When CsCl-type LiAu is calculated with vdW-DF-cx, the net spin moment is 0.00 μB/atom.
We ran r²SCAN on AgHSe (space group Ama2) and found that its net spin moment is 0.00 μB/atom.
We ran PBEsol on the barium strontium fluoride Ba₃Sr₂F₁₀ (space group R3̄m, rhombohedral) and found that its net spin moment is 0.00 μB/atom.
We ran r²SCAN+rVV10 on the lithium molybdenum oxide Li₂MoO₄ (space group C2/c, monoclinic) and found that its net spin moment is 0.00 μB/atom.
When the potassium zirconium tin telluride K₂ZrSnTe₄ (space group C2/c, monoclinic) is calculated with r²SCAN+rVV10, the net spin moment is 0.00 μB/atom.
We ran r²SCAN on Ba3UO6 (space group P21/c) and found that its net spin moment is 0.00 μB/atom.
When K5Li5Sb2 (space group R-3m) is calculated with r²SCAN, the net spin moment is 0.00 μB/atom.
We ran r²SCAN on the lithium niobium silicide Li₂Nb₃Si₄ (space group Amm2, orthorhombic) and found that its net spin moment is 0.00 μB/atom.
When the strontium rhenium oxide SrRe₂O₈ (space group P2₁/c, monoclinic) is calculated with r²SCAN, the net spin moment is 0.00 μB/atom.
We ran r²SCAN on LuMoO4(OH) (space group C2/c) and found that its net spin moment is 0.00 μB/atom.
When the Ag-Rh compound Ag₃Rh (space group P6̄m2, hexagonal) is calculated with LDA (remark: doubtful), the net spin moment is 0.08 μB/atom.
We ran r²SCAN on Zr₂PTe₂ (space group R3̄m, rhombohedral) and found that its net spin moment is 0.00 μB/atom.